{"compound": "thallium indium titanium fluoride TlInTiF₆", "space_group": "Cm, No. 8", "method": "HSE06", "conventional cell volume (Z = 2) [Å³]": 327.5}
{"compound": "scandium yttrium nitride Sc₂YN₃", "space_group": "P3̄m1, No. 164", "method": "GGA-PBEsol", "unit cell volume (Z = 1) [Å³]": 73.04}
{"compound": "Mg₄N₈Si₃Sn", "space_group": "R3m, No. 160", "method": "r²SCAN", "volume of the unit cell (hexagonal axes, 48 atoms) [Å³]": 554.3}
{"compound": "ScTaO4", "space_group": "C2/m", "method": "MACE-MPA-0 (machine-learned potential)", "cell volume [Å³]": 337.0, "number of atoms in the cell": 24}
{"compound": "Re₂Rh₂Ir intermetallic", "space_group": "R3m, No. 160", "method": "r²SCAN", "conventional cell volume (hexagonal axes, 15 atoms) [Å³]": 212.2}
{"compound": "sodium calcium mercury antimonide NaCaHgSb", "space_group": "F4̄3m, No. 216", "method": "r²SCAN+rVV10", "volume of the unit cell [Å³]": 425.5, "number of formula units Z": 4, "volume per atom [Å³]": 26.60}
{"compound": "yttrium aluminum silicide YAlSi", "space_group": "Cmcm, No. 63", "method": "GGA-PBEsol", "cell volume [Å³]": 230.0, "number of formula units Z": 4}
{"compound": "chromium molybdenum nitride Cr₇Mo₂N₁₀", "space_group": "P2/m, No. 10", "method": "r²SCAN", "unit-cell volume [Å³]": 179.5, "number of atoms in the cell": 19}
{"compound": "H", "space_group": "Pa-3", "method": "PET-OMAD-S+D3(BJ) (machine-learned potential)", "volume of the unit cell [Å³]": 89.98, "number of atoms in the cell": 8}
{"compound": "PbCdS2", "space_group": "P3m1", "method": "GGA-PBEsol", "unit cell volume [Å³]": 115.7, "number of formula units Z": 1}
{"compound": "CaLa₃Pt₂ intermetallic", "space_group": "Pmc2₁, No. 26", "method": "r²SCAN", "unit cell volume (Z = 2) [Å³]": 343.2, "volume per atom [Å³]": 28.60}
{"compound": "Ba₂Cl₂FH", "space_group": "P4̄m2, No. 115", "method": "GGA-PBEsol", "conventional cell volume (6 atoms) [Å³]": 133.9, "volume per atom [Å³]": 22.31}